Calculated properties

| Formula | Symmetry | System | Theory | Remark | Result | expt. |
|---|---|---|---|---|---|---|
| K4SeS2 | R-3m | - | G0W0 from r²SCAN | - | calculated smallest vertical QP gap minus fundamental QP gap (G₀W₀ without e–h interaction) 0.00 eV | - |
| zinc-blende ZnS | F-43m, No. 216 | - | GW (G0W0 from LDA) | - | calculated bandgap 3.5 eV | band gap 3.6 eV (sphalerite) |
| Heusler ZrCu2Al | - | - | PET-OMAD-S (machine-learned potential) | - | incompressibility 127 GPa | - |
| hcp Sc | P63/mmc | at 6 GPa | PBEsol | - | incompressibility 76 GPa | Sc (α, hcp, P63/mmc) at ambient pressure: bulk modulus 56.7 GPa (300 K) |
| rock-salt RbCl | Fm-3m, No. 225 | at 2 GPa | PBEsol | - | calculated lowest direct band-gap energy E_dir 5.198 eV | RbCl (Fm-3m) at ambient pressure: band gap 8.3 eV |
| +2.2%-strained C-face 3C-SiC(111) terminated with H, NC and SiH3 in a 1:1:1 ratio | - | - | r²SCAN | - | E_ea 5.76 eV | - |
| La2CeO4Te | P4/mmm, No. 123 | - | PBE | - | V/N 19 A^3/atom | - |
| KCu4S3 (potassium copper sulfide) | P4/mmm, No. 123 | - | r2SCAN | - | 300 K resistivity of 8-nm-wide square nanowires calculated with the r²SCAN functional 83.6 micro-ohm cm | - |
| BaZnGeF | P4/nmm, No. 129 | - | r²SCAN+rVV10 | - | energy width ΔE of the transparent range above the lowest plasmon resonance 0.04 eV; energy width of the hyperbolic regime 1.04 eV; metric chroma (C*) 12; L* colour parameter 62; color coordinate a* 5; color coordinate b* -11 | - |
| EuRhB | P4/nmm | - | r2SCAN | - | calculated bandgap 0.0 eV | - |
| Rb2CrO3 (rubidium chromium oxide) | Cmcm, No. 63 | - | r²SCAN+U | - | V/N 20 A^3/atom | - |
| 3R-CaSi2 | R-3m, No. 166 | +2.4% uniaxial strain along [11-20], other dimensions held | r2SCAN | - | density of states N(E) averaged over approximately E_F ± 0.2 eV 0.187 states/eV per atom; mean carrier speed at the Fermi energy 4.208 10⁵ m/s; isotropically averaged Drude plasma energy 2.165 eV; product of resistivity and electron mean free path, averaged over directions 52.11 10⁻¹⁶ Ω m²; energy difference ΔE with respect to the unstrained lattice 5.158 meV atom⁻¹; uniaxial tensile stress (negative in compression) 3.040 GPa | - |
| ZnCdO2 (zinc cadmium oxide) | P4/mmm, No. 123 | - | rSCAN | doubtful: it includes the strain energy of another functional's geometry | mixing enthalpy with respect to Fm-3m CdO and Fm-3m ZnO 122.7 meV atom⁻¹ | - |
| CsFeZrSe3 (cesium iron zirconium selenide) | Cmcm, No. 63 | - | r²SCAN+rVV10 | - | maximum atomic magnetic moment μ_max 2.99 μ_B; magnetisation μ_0M 0.22 T; absolute value of the spin polarization at E_F 100 %; ferromagnetic stabilization energy relative to the lowest competing magnetic order 25.3 meV per magnetic atom | - |
| full-Heusler GdPd2Bi | - | - | r2SCAN | - | magnetic moment 0.0 μB per atom | - |
| α-cristobalite SiO2 | P41212 | (001) surface, 5.3 Å film | PBE | - | E_vac − E_VBM 8.0 eV | SiO2 (amorphous): surface ionisation energy 9.4 eV |
| Li3CaCuN2 (lithium calcium copper nitride) | Imma, No. 74 | - | HSE06 | - | enthalpy of formation -0.5 eV/atom | - |
| SrCd3O4 | Pm-3m | - | PBEsol | - | Voigt–Reuss–Hill shear modulus 56.27 GPa; VRH-averaged elastic modulus E 146.9 GPa; maximum zone-centre vibrational frequency of the computational cell 439.9 cm⁻¹; mixing enthalpy with respect to Fm-3m CdO and Fm-3m SrO 28.72 meV atom⁻¹; ν_VRH 0.306; longitudinal sound speed in the polycrystalline material 5.261 km s⁻¹ | - |
| Zr2RhH (zirconium rhodium hydride) | I4/mcm, No. 140 | - | r2SCAN | - | V/N 15 A^3/atom | - |
| A15 V3Sn | - | - | MACE-MPA-0 (machine-learned potential) | - | lowest zone-centre optic mode frequency (negative when imaginary) 24.63 cm⁻¹ | - |
| Tl2MoCl5 | I4/mcm | - | r²SCAN+U+rVV10 | - | magnetic moment 0.0 μB per atom | - |
| Mo-Al compound MoAl2 | P6/mmm, No. 191 | - | PBE | doubtful | mean carrier speed at the Fermi energy 3.922 10⁵ m/s | - |
| Ti3C2O | P6_3/mmc, No. 194 | - | r2SCAN | - | crystal density 5.01 g/cm^3; decomposition energy (negative if stable) 36 meV atom⁻¹; atomization energy per atom 6.98 eV/atom; D(E_F) 0.29 per eV per atom | - |
| Mo-Co-Al compound MoCo2Al | P4/mmm, No. 123 | - | PBEsol | - | stiffness matrix element C13 166.2 GPa; stiffness matrix element C33 353.1 GPa; stiffness matrix element C44 182.6 GPa; isotropically averaged Drude plasma energy 4.686 eV; unscreened plasma energy in the basal plane 4.830 eV; ħω_p,c 4.386 eV | - |